DFT results

We ran r²SCAN on orthorhombic Ni2 Sn1 Tb6 (Immm) and found that its states at the Fermi level per eV per atom of its element (Tb 5d) is 0.89, its states at the Fermi level per eV per atom of its element (Ni 3d) is 0.41, its states at the Fermi level per eV per atom of its element (Sn 5s) is 0.034 and its states at the Fermi level per eV per atom of its element (Sn 5p) is 0.29.